Simulation summary

Hole-type charge carriers in LaGeS3 (space group P21/c) was studied in HSE06 + SOC, where its thermopower at 300 K for a doping level of 1e+18 cm⁻³ equals 511 μV/K, its thermopower at 300 K for a doping level of 1e+19 cm⁻³ equals 315 μV/K, its thermopower at 300 K for a doping level of 1e+20 cm⁻³ equals 137 μV/K and its thermopower at 300 K for a doping level of 1e+21 cm⁻³ equals 36 μV/K.

Within r2SCAN+rVV10, MnAgRbSe2 (space group Cmme) is found to have a VB1–VB2 splitting in the spin channel of the VBM of 0.00 eV.

Within r2SCAN with HSE06 band edges, a niobium-site vacancy (V_Nb) in RhNbGe (space group F-43m) is found to have an E_ZPL (hole capture, initial charge 0) of 0.94 eV, a relaxation energy E_rel (hole capture, initial charge 0) of 0.11 eV, a luminescence peak if a centre of charge 0 captures a hole radiatively of 0.83 eV and a luminescence band width at 300 K for capture of a hole by the defect with charge 0 of 0.18 eV.

Within r²SCAN, AuAgPdLa (space group R3m) is found to have a bandwidth of hyperbolic dispersion of 0.00 eV and an absorptive part ε_2 of the interband dielectric function averaged from 800 to 2500 nm of 37.

Within r2SCAN+DMFT at 600 K with a fixed double counting, Cr4Mg2ScLiSi4 (space group P4mm) (double counting: fixed, bands: r2scan, kelvin: 600) is found to have a spectral weight on magnetic ions normalised to the total at the poorer edge of the DMFT energy gap, assigned 0 if there is no gap or a broad band sets it of 0.00 %.

Within LDA, HgMg5O6 (space group P-3m1) is found to have a harmonic mean of the directional hole effective masses of 2.977 m_e.

cubic perovskite HgCsF3 was studied in PBEsol, where its frequency of the lowest Γ-point optical mode (negative values denote imaginary frequencies) equals 57.64 cm-1.

Bi2Mg6N (space group Fm-3m) was studied in WC, where its frequency of the lowest Γ-point optical mode (negative values denote imaginary frequencies) equals 69.45 cm-1.

Al2NiY6 (space group P-62m) was studied in r²SCAN, where its fractional change in magnetic moment per fractional change in volume equals 0.15 and its modulus of hydrostatic compression equals 56.8 GPa.

Within r2SCAN+rVV10, ordered WS0.75Te1.25 (space group Cm) is found to have a harmonic mean of the directional hole effective masses of 1.758 m_e.

Within r2SCAN+rVV10, rhombohedral PtTe(0001) grown on rhombohedral CaPdF6(01-12) (remark: this method failed a lab check: work of separation) is found to have an ideal work of separation of 0.34 J/m2.

In3Pt7 (space group C2/m) was studied in r²SCAN, where its ε_2 at 0.5 eV excluding the intraband (Drude) term equals 67, its ε_2 at 0.75 eV excluding the intraband (Drude) term equals 40, its ε_2 at 1 eV excluding the intraband (Drude) term equals 33, its ε_2 at 1.25 eV excluding the intraband (Drude) term equals 33, its ε_2 at 1.5 eV excluding the intraband (Drude) term equals 32 and its ε_2 at 2 eV excluding the intraband (Drude) term equals 28.

VInSe2 (space group Cm) was studied in r2SCAN+rVV10 shifted to the HSE06 gap, where its n (λ = 589 nm, E at 11° to c) equals 3.66, its index of refraction for b-polarized light (589 nm) equals 3.90 and its index of refraction at 16° to the a-axis for a wavelength of 589 nm equals 3.83.

Al3Ga4ZnSr2 (space group P-4m2) was studied in r²SCAN, where its ε_2 at 0.5 eV excluding the intraband (Drude) term equals 37, its ε_2 at 0.75 eV excluding the intraband (Drude) term equals 25, its ε_2 at 1 eV excluding the intraband (Drude) term equals 19, its ε_2 at 1.25 eV excluding the intraband (Drude) term equals 18, its ε_2 at 1.5 eV excluding the intraband (Drude) term equals 20 and its ε_2 at 2 eV excluding the intraband (Drude) term equals 26.

Within HSE06 + SOC, conduction electrons in ordered Ba0.2Sr0.8Te (space group I4/mmm) is found to have a thermopower at 600 K for a doping level of 1e+18 cm⁻³ of -543 μV/K, a thermopower at 600 K for a doping level of 1e+19 cm⁻³ of -347 μV/K, a thermopower at 600 K for a doping level of 1e+20 cm⁻³ of -167 μV/K and a thermopower at 600 K for a doping level of 1e+21 cm⁻³ of -45 μV/K.

Within r2SCAN+U, a neutral chromium-site vacancy (V_Cr) in α-CrPO4 (Wyckoff position 8g (0.25, 0.13, 0.25), Cr-rich limit) is found to have a change in total magnetization of 4 Bohr magnetons.

Within r2SCAN+rVV10 shifted to the HSE06 gap, C7H10AgClN2O4 (space group P-1) is found to have a refractive index n (λ → ∞) of 1.74, an ε_∞ of 3.02, a n at 589 nm of 1.77, a long-wavelength birefringence of 0.176, a birefringence at a wavelength of 589 nm of 0.194 and a reciprocal dispersive power of 33.

Within r2SCAN+rVV10, C15H10CsNO4 (space group P21) is found to have a bulk-to-shear modulus ratio of 2.71, a longitudinal elastic wave velocity (v_l) of 3.39 km/s, a transverse sound velocity of 1.68 km/s, an average speed of sound of 1.89 km/s, a θ_D of 261 K and a minimum lattice thermal conductivity κ_min of 0.81 W m⁻¹ K⁻¹.

Within r2SCAN+rVV10, AuRbGeSe3 (space group C2/m) is found to have an electric field gradient V_zz at Rb of 3.66 ×10²¹ V/m², an EFG asymmetry (Rb) of 0.04, an absolute value of eQV_zz/h at the rubidium nucleus of 11.8 MHz, a highest Rb NQR frequency of 5.91 MHz, an electric field gradient V_zz at Ge of 5.35 ×10²¹ V/m² and an EFG asymmetry (Ge) of 0.97.

Within r²SCAN, Zn4Ag3Pd (space group P4/mmm) is found to have a ρ of 9.490 g/cc, an average nearest-neighbor distance of 2.684 Å, a cell length a of 3.102 Å, a lattice parameter c of 12.58 Å and an average distance from the Ag site to the atoms in its nearest-neighbour shell of 2.855 Å.

Within r²SCAN, BiGa3Au4Sr2 (space group P-4m2) is found to have an ε_1 at 633 nm of -8.2 and an imaginary part of the dielectric function at 633 nm of 16.

Within r2SCAN with HSE06 band edges, the Zr3Au/O-terminated diamond(111) contact (remark: this method failed its lab check) is found to have an n-type Schottky barrier height of 4.02 eV and a p-type Schottky barrier height of 1.28 eV.

a (111)-oriented Sn2Sc6O surface (space group Fm-3m) (terminated by half a plane of O, with Sc3Sn beneath) was studied in r²SCAN, where its electron work function equals 3.6 eV.

RhMnZr2 (space group P4/mmm) was studied in r²SCAN, where its theoretical bandgap equals 0.0 eV.